* germanium ditelluride (GeTe₂) (I4̄2d), at a temperature of 300 K: r²SCAN+rVV10 50% thermal conductivity accumulation frequency 30 1/cm, 90% thermal conductivity accumulation frequency 78 1/cm
* HfMn₃Ba₄O₁₂ (R3̄m), at a temperature of 300 K: r²SCAN+U 50% thermal conductivity accumulation frequency 59 1/cm, 90% thermal conductivity accumulation frequency 260 1/cm